MgAl2O4 spinel in Fd-3m by HSE06 => highest zone-centre mode frequency (LO/TO splitting included) 859 cm^-1
rock-salt europium telluride in Fm-3m, no. 225 by HSE06+D3 => highest zone-centre mode frequency (LO/TO splitting included) 150 cm^-1, zone-center LO phonon frequency 150 cm^-1; vs measured: EuTe (phase not stated): zone-centre LO phonon = 145 cm⁻¹ (1.8 K, resonant Raman scattering)
orthorhombic antimony selenide in Pnma, no. 62 by r2SCAN+rVV10 => highest zone-centre mode frequency (LO/TO splitting included) 231 cm^-1
perovskite potassium cobalt fluoride by PBEsol, harmonic, on the crystal relaxed again in that => highest zone-centre mode frequency (LO/TO splitting included) 495 cm^-1